Simulation summary

Calculations on CuAuTa in P4/nmm, No. 129 with GGA-PBEsol yield an electronic density of states near the Fermi level (within about 0.2 eV) of 0.391 states/eV per atom.
Calculations on NbIr3Ga2 in P4/mmm (at 5 GPa) with r²SCAN+SOC yield an electronic density of states near the Fermi level (within about 0.2 eV) of 0.266 states/eV per atom.
Calculations on MoV2TaO6 in R3, No. 146 with DFT-LDA yield an electronic density of states near the Fermi level (within about 0.2 eV) of 0.538 states/eV per atom, a spin polarization ratio near the Fermi energy of 71.85 % and a largest on-site spin moment of 1.460 Bohr magnetons.
With r²SCAN+rVV10, we obtain for Zn3PdAg in C2/c (on the lattice of Ni3PdAg) an electronic density of states near the Fermi level (within about 0.2 eV) of 0.259 states/eV per atom.
With GGA-PBEsol, we obtain for Fe5Si in P-3m1, No. 164 (biaxial ε∥ = -1%, (0001) plane) an electronic density of states near the Fermi level (within about 0.2 eV) of 0.827 states/eV per atom, a spin polarization ratio near the Fermi energy of -7.07 %, a largest on-site spin moment of 2.306 Bohr magnetons, a magnetocrystalline anisotropy energy (positive for an easy axis) of 0.005 meV per atom, a MAE per unit volume (positive for easy-axis anisotropy) of 0.082 MJ/m³ and an orbital moment of the most magnetic element of 0.035 Bohr magnetons.
With SG4, we obtain for GaNbO2 in R-3m, No. 166 an electronic density of states near the Fermi level (within about 0.2 eV) of 0.354 states/eV per atom and an average vF of 5.553 10⁵ m/s.
Calculations on PtAuPd6 in P4/mmm, No. 123 with r2SCAN meta-GGA yield an electronic density of states near the Fermi level (within about 0.2 eV) of 1.762 states/eV per atom, a G_VRH of 45.34 GPa, an aggregate Young's modulus Y (VRH) of 126.1 GPa, a c11 of 221.4 GPa, a c12 of 178.7 GPa and a c13 of 173.7 GPa.
Calculations on an Al5Cu4Rh(110) slab in P4/m, No. 83 (9.3-Å-thick slab) with GGA-PBEsol yield an electronic density of states near the Fermi level (within about 0.2 eV) of 0.339 states/eV per atom.